DFT results

Crystal  Space group  Functional  Net magnetic moment [μB per atom]
MnFeF5  C2/c  r2SCAN+U  0.00
MnGa2  P4/mmm  r2SCAN meta-GGA  0.00
NbBO4  I41/a  r2SCAN meta-GGA  0.00
γ-Ag2WO4  Fd-3m  HSE06 hybrid DFT  0.00